First-principles data

Task: estimate the r2SCAN+rVV10 result for Mn7Ge3 (I4/mmm).
Answer: volume per atom 13.7 Å³ per atom

Task: estimate the r2SCAN result for Ag1 B1 F2 O1 (P2_1/c).
Answer: electron mass parallel to the b-axis 0.56 m0, electron mass 10° off the [10−1] direction 0.59 m0 and electron mass 20° off the [101] direction 0.63 m0

Q: What does r2SCAN give for Mo1 Nb1 Rh1 Ti1 (P4mm)?
A: The Nb–Mo nearest-neighbor distance is 2.72 Å, the Ti–Mo nearest-neighbor distance is 2.72 Å and the Ti–Rh nearest-neighbor distance is 2.73 Å.

Task: estimate the r2SCAN result for Ga3 Rh1 Ru2 Sc3 (P-62m).
Answer: Rh–Ga nearest-neighbor distance 2.59 Å, Ru–Ga nearest-neighbor distance 2.62 Å and Sc–Ru nearest-neighbor distance 2.77 Å